Calculated properties

compound	symmetry	case	method	formation energy at the VBM for charge state 0 [eV]	formation energy at the VBM for charge state -1 [eV]
RhZrSb	F4̄3m, No. 216	substitutional Ge impurity at the Sb site (GeSb), in the growth environment that most promotes this defect	r²SCAN with HSE06 band edges	0.87	0.89